Calculated properties

[r2SCAN meta-GGA] Cu2GaS2Se [Cc, No. 9]: modulus of rigidity (G) = 28.7 GPa, Young's modulus E = 77.0 GPa, Poisson's ratio ν = 0.34, D_calc = 4.91 g/cm^3, bulk modulus (K) = 80.5 GPa, AU = 1.1
[r2SCAN+rVV10] Ba4RhCu2Zn [P-6m2]: modulus of rigidity (G) = 5.4 GPa, Young's modulus E = 14.9 GPa, Poisson's ratio ν = 0.37, D_calc = 4.93 g/cm^3, bulk modulus (K) = 17.9 GPa, AU = 6.5
[r2SCAN meta-GGA] Zr2Ru6C [Fm-3m]: modulus of rigidity (G) = 121 GPa, Young's modulus E = 314 GPa, Poisson's ratio ν = 0.30, D_calc = 10.4 g/cm^3, bulk modulus (K) = 260 GPa, AU = 0.40
[r2SCAN meta-GGA] CaGa2O4 [Pna21]: modulus of rigidity (G) = 41.3 GPa, Young's modulus E = 107 GPa, Poisson's ratio ν = 0.30, D_calc = 4.44 g/cm^3, bulk modulus (K) = 85.0 GPa, AU = 0.40
[r2SCAN meta-GGA] Ga2LaSb [P4/mmm, No. 123]: modulus of rigidity (G) = 37.6 GPa, Young's modulus E = 93.2 GPa, Poisson's ratio ν = 0.24, D_calc = 6.85 g/cm^3, bulk modulus (K) = 59.0 GPa, AU = 0.15
[r2SCAN+U] Ba2Cr2O13Ti4 [C2/m, No. 12]: modulus of rigidity (G) = 75 GPa, Young's modulus E = 192 GPa
[r2SCAN meta-GGA] CdSe2O5 [C2/c]: modulus of rigidity (G) = 16 GPa, Young's modulus E = 41 GPa
[r2SCAN meta-GGA] ordered Hf0.5Ti0.5CoIrAl [P-4m2, No. 115]: modulus of rigidity (G) = 100 GPa, Young's modulus E = 259 GPa, Poisson's ratio ν = 0.29, D_calc = 11.5 g/cm^3, bulk modulus (K) = 202 GPa, AU = 0.39
[r2SCAN+rVV10] Bi3La5 [P6_3/mcm, No. 193]: modulus of rigidity (G) = 28 GPa, Young's modulus E = 72 GPa
[r2SCAN+rVV10] B2H10N2 [Pc, No. 7]: modulus of rigidity (G) = 7.5 GPa, Young's modulus E = 19.8 GPa, Poisson's ratio ν = 0.32, D_calc = 0.98 g/cm^3, bulk modulus (K) = 16.6 GPa, AU = 4.6
[r2SCAN meta-GGA] CuIn8Tc2 [P4/mmm, No. 123]: modulus of rigidity (G) = 49 GPa, Young's modulus E = 125 GPa
[r2SCAN meta-GGA] Ir2LaSbSn [P4/nmm, No. 129]: modulus of rigidity (G) = 43.9 GPa, Young's modulus E = 119 GPa, Poisson's ratio ν = 0.36, D_calc = 11.7 g/cm^3, bulk modulus (K) = 141 GPa, AU = 0.23